Within r2SCAN, orthorhombic SnNi5Y12 [Immm] is found to have a Sn 5p electron count per atom (filled states) of 3.3 and a mean energy of the filled tin 5p states measured from the Fermi level of -2.18 eV. The (021) surface of CuMg5O6 [C2/m] (ending in half a plane of O over half a plane of Cu, half a plane of O and Mg, from the bulk band edges) was studied in HSE06, where its CBM depth below vacuum equals 2.7 eV. Within r2SCAN, monoclinic Cu2Pt5Pd5 [C2/m] is found to have a spectral reflectance R(λ) at 450 nm of 66 %, a spectral reflectance R(λ) at 550 nm of 71 %, a spectral reflectance R(λ) at 633 nm of 74 % and a spectral reflectance R(λ) at 650 nm of 75 %. Within r2SCAN, hexagonal Y6Ca2BaO12 [P-6] (at 300 K) is found to have a κL ∥ a (within one 100 nm grain) of 1.6 W/(m K), a lattice thermal conductivity along the b axis within a single 100 nm grain of 1.6 W/(m K) and a grain-interior phonon thermal conductivity parallel to c at 100 nm grain size of 4.8 W/(m K). Within r2SCAN, monoclinic WNa5SbSe8 [C2] is found to have a ρ of 4.06 g/cm³, an energy above the convex hull of competing phases of 16 meV per atom and an atomization energy per atom of 3.25 eV per atom. Within HSE06+D3, triclinic Se2S [P1] (-3.6% biaxial strain in the (001) plane, other dimensions held) is found to have an average electron effective mass of 0.42 mₑ. Within r2SCAN, tetragonal AgNi3Sr2Sb4 [P-4m2] is found to have a DOS at the Fermi level of 0.45 per eV per atom. CoSn(SO4)2 [P-1] was studied in r2SCAN+U, where its single-crystal elastic constant C24 equals 10.5 GPa, its single-crystal elastic constant C25 equals 6.5 GPa, its single-crystal elastic constant C26 equals -20.0 GPa, its single-crystal elastic constant C34 equals 1.8 GPa, its single-crystal elastic constant C35 equals 4.7 GPa and its single-crystal elastic constant C36 equals -17.0 GPa. tetragonal Ag4NaBr5 [I4/mmm] (-0.8% biaxial strain in the (001) plane) was studied in HSE06, where its lowest zone-center optical phonon frequency (negative if imaginary) equals 21.96 1/cm. R-3 CaSnO3(01-12) on C2/m Al2O3(100) was studied in r2SCAN+rVV10 with HSE06 band edges, where its ΔEv (film relative to the substrate) equals -0.43 eV and its ΔEc (film relative to the substrate) equals -2.26 eV. tetragonal Cu6NiPt [P4/mmm] was studied in EAM (force field), where its arithmetic mean of the Voigt and Reuss shear moduli equals 59.47 GPa, its Hill-averaged Young's modulus equals 157.2 GPa, its second-order elastic constant C11 equals 189.8 GPa, its second-order elastic constant C12 equals 128.4 GPa, its second-order elastic constant C13 equals 125.1 GPa and its second-order elastic constant C33 equals 187.8 GPa. Within r2SCAN, the (221) surface plane of cubic Pt3Co [Pm-3m] is found to have a workfunction of 5.1 eV. Within r2SCAN, Lu2TiO5 [Pnma] (at 600 K) is found to have a median mean free path of heat-carrying phonons of 30 nm, a median group speed of heat-conducting phonon modes of 2.8 km/s and a median phonon lifetime (heat-carrying modes) of 9.9 ps. Within r2SCAN, a film of crystalline MoTaC2 on amorphous Al2O3, with 7 interfacial O atoms per nm² (remark: a learned potential made the glass; this method failed its lab check) is found to have a Φm,eff of 5.078 eV. Within HSE06, the (10-11) surface plane of trigonal Al4Ga2O9 [P-3c1] (terminated by 3 O, with GaAl2 beneath, from the bulk band edges) is found to have a surface ionization energy of 9.3 eV. Sr9Bi2Te6 [P21/c] was studied in HSE06, where its computed VBM–CBM gap equals 1.6 eV.